DFT results

Crystal, Space group, System, Functional, Volume [Å³ per atom]
CuAl3, P42/n, -, DFT (r2SCAN), 15
WZnAl2, I-4m2, P = 15 GPa, hybrid DFT (HSE06), 13
Ta4Nb4Mo, I4/mmm, -, DFT (r2SCAN), 18
NaLi2Ag3C6, R32, -, hybrid DFT (HSE06), 19
Li3GeSe3, R-3, -, r2SCAN+rVV10, 24
HfNb2WC3, R3m, at 6 GPa, SOGGA11, 12
BaNiCuAl5, Imm2, -, DFT (r2SCAN), 18
LaMgAuZn, F-43m, -, DFT (r2SCAN), 22